Calculated properties

crystal, symmetry, case, method, result, lab value
BaNiCuSi, "P6₃mc, hexagonal", -, r2SCAN, formation energy relative to the convex hull 36 meV/atom; cohesive energy Ec 4.18 eV per atom; DOS(EF) 0.48 per eV per atom; unrenormalized Sommerfeld coefficient γ0 4.56 mJ/(mol K²); ρ 5.84 g cm⁻³, -
Ti₂GaN, "R3m, rhombohedral", -, r2SCAN, formation energy relative to the convex hull 29 meV/atom; cohesive energy Ec 5.55 eV per atom; DOS(EF) 0.43 per eV per atom; unrenormalized Sommerfeld coefficient γ0 4.00 mJ/(mol K²); ρ 5.77 g cm⁻³, Ti2GaN (P63/mmc): density = 5.75 g/cm³ (theoretical density from lattice parameters)
Mg₂RuGa, "P6₃/mmc, hexagonal", "(101̄0)-oriented surface, d_slab = 3.7 Å", PBEsol+DMFT, Sommerfeld parameter γ 4.344 mJ/(mol K²), -
SrCuSn₃, "I4mm, tetragonal", -, r2SCAN, formation energy relative to the convex hull 36 meV/atom; cohesive energy Ec 3.43 eV per atom; DOS(EF) 0.26 per eV per atom; unrenormalized Sommerfeld coefficient γ0 3.05 mJ/(mol K²); ρ 6.50 g cm⁻³; formation energy with SOC -0.337 eV per atom, -
AlSiCN, "P3m1, trigonal", -, r2SCAN, lowest Γ-point phonon frequency excluding acoustic modes (imaginary reported as negative) 258.3 cm-1; directionally averaged linear coefficient of thermal expansion (CTE) at 300 K 2.598 ppm/K; in-plane (⊥ c) coefficient of linear thermal expansion at 300 K 2.677 ppm/K; c-axis coefficient of thermal expansion (CTE) at 300 K 2.440 ppm/K; Grüneisen parameter at 300 K 0.749; molar heat capacity at constant pressure and 300 K 56.64 J/(mol K), -
AcScAu₂Ge₂, "P3̄m1, trigonal", -, r2SCAN, formation energy relative to the convex hull 22 meV/atom; cohesive energy Ec 4.54 eV per atom; DOS(EF) 0.25 per eV per atom; unrenormalized Sommerfeld coefficient γ0 3.60 mJ/(mol K²); ρ 10.18 g cm⁻³; formation energy with SOC -0.865 eV per atom, -
Mg₈Zr, "I4/mmm, tetragonal", -, r2SCAN, formation energy relative to the convex hull 48 meV/atom; cohesive energy Ec 2.11 eV per atom; DOS(EF) 0.55 per eV per atom; unrenormalized Sommerfeld coefficient γ0 11.61 mJ/(mol K²); ρ 2.37 g cm⁻³, -
corundum V2O3, R-3c, -3% biaxial strain in the (10-10) plane, PBEsol+DMFT, Sommerfeld parameter γ 31.690 mJ/(mol K²), -
Cr2CoRh9, P4/mmm, -, r2SCAN, formation energy relative to the convex hull 13 meV/atom; cohesive energy Ec 5.15 eV per atom; DOS(EF) 0.88 per eV per atom; unrenormalized Sommerfeld coefficient γ0 25.0 mJ/(mol K²); ρ 11.19 g cm⁻³, -
Fe₃PdC, "Pm3̄m, cubic", -, PBEsol+DMFT, Sommerfeld parameter γ 101.65 mJ/(mol K²), -
LiPtF₆, "P3̄1c, trigonal", -, r2SCAN, formation energy relative to the convex hull 0.0 meV/atom; cohesive energy Ec 3.45 eV per atom; DOS(EF) 0.67 per eV per atom; unrenormalized Sommerfeld coefficient γ0 12.72 mJ/(mol K²); ρ 5.52 g cm⁻³; formation energy with SOC -1.918 eV per atom, -
Zr6ZnGa, P4/mmm, -, r2SCAN, formation energy relative to the convex hull 35 meV/atom; cohesive energy Ec 5.05 eV per atom; DOS(EF) 0.89 per eV per atom; unrenormalized Sommerfeld coefficient γ0 16.72 mJ/(mol K²); ρ 6.91 g cm⁻³, -
Mn₇Fe, "Fm3̄m, cubic", -, PBEsol+DMFT, Sommerfeld parameter γ 47.904 mJ/(mol K²), -
YNi₆Ga₄, "P6̄m2, hexagonal", -, r2SCAN, formation energy relative to the convex hull 42 meV/atom; cohesive energy Ec 4.38 eV per atom; DOS(EF) 0.62 per eV per atom; unrenormalized Sommerfeld coefficient γ0 16.1 mJ/(mol K²); ρ 8.04 g cm⁻³, -
MgPdPt, "P6₃/mmc, hexagonal", -, r2SCAN, formation energy relative to the convex hull 57 meV/atom; cohesive energy Ec 4.43 eV per atom; DOS(EF) 0.56 per eV per atom; unrenormalized Sommerfeld coefficient γ0 3.96 mJ/(mol K²); ρ 11.75 g cm⁻³; formation energy with SOC -0.578 eV per atom, -
Ca₂CuO₃, "Immm, orthorhombic", -, r2SCAN, lowest Γ-point phonon frequency excluding acoustic modes (imaginary reported as negative) 165.5 cm-1; directionally averaged linear coefficient of thermal expansion (CTE) at 300 K 11.94 ppm/K; Grüneisen parameter at 300 K 1.558; molar heat capacity at constant pressure and 300 K 126.90 J/(mol K); entropy (298.15 K) 125.28 J/(mol K), -
TiCuSn, "P6₃mc, hexagonal", -, r2SCAN, isobaric heat capacity at 300 K 72.3 J/(mol K); specific heat c at T = 300 K 0.315 J/g·K; molar electronic heat capacity Ce 1.2 J/(mol K), -
ordered Mg₀.₅Zn₁.₅Ni, "P6/mmm, hexagonal", cell parameters taken from MgPd₂Zn₃, PBEsol+DMFT, Sommerfeld parameter γ 3.828 mJ/(mol K²), -
VPt9Sn2, P4/mmm, -, r2SCAN, formation energy relative to the convex hull 4 meV/atom; cohesive energy Ec 5.63 eV per atom; DOS(EF) 0.43 per eV per atom; unrenormalized Sommerfeld coefficient γ0 12.2 mJ/(mol K²); ρ 17.89 g cm⁻³; formation energy with SOC -0.401 eV per atom, -
ε-Ti₂N, "P4₂/mnm, tetragonal", -, "r²SCAN, harmonic, at constant volume", "constant-volume heat capacity at 298 K (r2SCAN, harmonic approximation) 57.6 J/(mol K)", -
defect chalcopyrite ZnGa₂S₄, "I4̄, tetragonal", -, r2SCAN, entropy of lattice vibrations at 50 K 18.2 J/(mol K); entropy of lattice vibrations at 100 K 59.5 J/(mol K); entropy of lattice vibrations at 200 K 136.5 J/(mol K); entropy of lattice vibrations at 298 K 195.3 J/(mol K); entropy of lattice vibrations at 600 K 309.4 J/(mol K); entropy of lattice vibrations at 1000 K 396.9 J/(mol K), -
TaCo4Cu, F-43m, +1.5% biaxial strain in the (001) plane, PBEsol+DMFT, Sommerfeld parameter γ 39.708 mJ/(mol K²), -
Nb₃N₅, "Cmcm, orthorhombic", -, "r²SCAN, quasi-harmonic to first order, at constant pressure, with the electrons' part, if any", heat capacity at constant pressure at 300 K (r2SCAN) 147.2 J/(mol K), -
Ti₂Al₄C₅, "R3̄m, rhombohedral", -, "r²SCAN, harmonic", ratio of the frequencies just above and just below the lowest phonon gap in r2SCAN (1 for a gapless spectrum) 1; zero-point vibrational energy (ZPVE) from the r2SCAN meta-GGA 84.6 meV/atom; r2SCAN phonon entropy Sph(298 K) 148 J/(mol K), -